Computed values

| compound | space group | functional | result |
|---|---|---|---|
| K<sub>2</sub>NaO<sub>8</sub> | P-1 | r²SCAN | volume of the unit cell (Z = 1) 170.1 Å³ |
| C<sub>12</sub>H<sub>24</sub>Ca<sub>2</sub>N<sub>6</sub>NiO<sub>24</sub> | P-1 | r²SCAN+U+rVV10 | volume of the unit cell (69 atoms) 646.5 Å³ |
| InTlCuAgS<sub>4</sub> | I-4 | PET-OMat-S (machine-learned potential) | volume of the unit cell (Z = 2) 384.0 Å³ |
| NaCl-type SrSe | - | PET-OMAD-S (machine-learned potential) | volume of the unit cell (8 atoms) 238.0 Å³; volume per atom 29.75 Å³ |
| Al<sub>3</sub>B<sub>2</sub>P<sub>4</sub>As | Cm | PET-MAD-S 1.6 (machine-learned potential) | volume of the unit cell 340.7 Å³; number of formula units Z 2 |
| Mn<sub>23</sub>Ti<sub>6</sub> | Fm-3m | r²SCAN | volume of the unit cell 1667 Å³; number of atoms in the cell 116; volume per atom 14.37 Å³ |
| Au<sub>3</sub>Ta<sub>2</sub> | P4/nmm | MACE-MPA-0 (machine-learned potential) | volume of the unit cell 175.7 Å³; number of formula units Z 2 |
| Ta3TiC4 | Pm-3m | GGA-PBEsol | volume of the unit cell (8 atoms) 85.83 Å³ |